## orthorhombic Ir5Sc6 (Immm)
r2SCAN+SOC results
DOS within ~0.4 eV of EF: 0.405 states/eV per atom

## C8H22N2O20 (P-1), at 3 GPa
rVV10 results
remark: doubtful
electron effective mass m*: 7.42 m_0

## tetragonal BaFMnSb (P4/nmm)
r2SCAN+rVV10 results
r.m.s. amplitude of thermal vibration of Ba along the c-axis at T = 298 K: 0.108 angstrom
square root of the mean-square displacement (MSD) of Ba along an axis normal to c at 298 K: 0.092 angstrom
r.m.s. amplitude of thermal vibration of Mn along the c-axis at T = 298 K: 0.106 angstrom
square root of the mean-square displacement (MSD) of Mn along an axis normal to c at 298 K: 0.102 angstrom
r.m.s. amplitude of thermal vibration of Sb along the c-axis at T = 298 K: 0.099 angstrom
square root of the mean-square displacement (MSD) of Sb along an axis normal to c at 298 K: 0.095 angstrom

## Ca11GaP9 (Iba2)
r²SCAN results
average partial charge on calcium by Bader partitioning: 1.41 e
average partial charge on gallium by Bader partitioning: 0.57 e
average partial charge on phosphorus by Bader partitioning: -1.78 e

## orthorhombic As3InPd4Sr2 (C222), Co_Pd (site 1 of 3), substitution level 1/12
GGA-PBEsol results
substitution energy: 0.68 eV

## monoclinic Hf2Pd5Pt5 (C2/m)
r²SCAN results
imaginary part of the interband dielectric function at 0.5 eV: 72
imaginary part of the interband dielectric function at 0.75 eV: 52
imaginary part of the interband dielectric function at 1 eV: 46
imaginary part of the interband dielectric function at 1.25 eV: 36
imaginary part of the interband dielectric function at 1.5 eV: 32
imaginary part of the interband dielectric function at 2 eV: 24

## NiAs-type PtSn, +0.75% (0001) biaxial strain
PET-OMat-S (machine-learned potential) results
remark: without LO-TO splitting
top zone-centre optical mode: 183 cm⁻¹

## orthorhombic osmium tetrabromide (010) (Pbca), Br termination above Br and Os, from the bulk band edges
HSE results
surface electron affinity: 5.72 eV

## orthorhombic AsCoMn (Pnma)
r²SCAN results
shear elastic modulus: 67 GPa
Young's modulus E: 161 GPa

## 4H-silicon carbide (P63mc), pair made of vanadium substituting for Si and As substituting for Si
r²SCAN results
energy of the lowest-lying structure found with net charge +2 and pair distance 4.36 Å, referenced to the closest pair: -0.14 eV

## rhombohedral AsCd4P2Rb (R-3m)
r2SCAN+rVV10 results
linear pressure coefficient of Eg: 29.7 meV/GPa
calculated band-gap deformation potential dE_g/d ln V: -1.30 eV
calculated aV (lowest direct gap): -1.30 eV
bulk modulus −V(∂P/∂V): 44.0 GPa

## Ti3MoGa2C2 (P3m1)
r²SCAN results
ρλ product along the least favorable axis: 82.8 ×10⁻¹⁶ Ω m²

## Sc5HfAu4 (P4/mmm)
GGA-PBEsol results
second-order elastic constant C33: 135.5 GPa
second-order elastic constant C44: 57.02 GPa
VRH Poisson's ratio: 0.320
polycrystalline longitudinal sound velocity: 4.004 km/s
aggregate shear-wave velocity VS: 2.059 km/s
θD^el: 254.8 K

## rhombohedral F12NaRb2Rh3 (R-3m)
r²SCAN results
calculated direct band gap: 1.57 eV

## Cd3SeS2 (Fdd2), Se on Cd's site, site 16b at 0.01 0.08 0.5
HSE results
(+/2+) level relative to the valence band maximum: 0.36 eV
(+/2+) level's depth below the conduction band minimum: 1.53 eV
(0/+) level relative to the valence band maximum: 0.59 eV
donor ionization energy (0/+): 1.30 eV

## β-HfMo2O8 (C2/c), -1.5% uniaxial strain along [100]
r²SCAN results
E(ε) − E(0): 0.908 meV/atom
uniaxial stress (tension positive): -1.460 GPa